| compound | space group | method | E_above_hull [meV atom⁻¹] | cohesive energy (E_coh) [eV atom⁻¹] | total DOS at the Fermi energy [per eV per atom] | unenhanced Sommerfeld coefficient γ [mJ/(mol K²)] | density ρ [g/cm3] |
|---|---|---|---|---|---|---|---|
| La6ZnIn5 | Cmmm | r2SCAN meta-GGA | 23 | 3.67 | 0.61 | 17.4 | 6.70 |
| Sr5MgAg2 | I4/mcm | r2SCAN meta-GGA | 0.0 | 2.23 | 0.70 | 13.28 | 3.67 |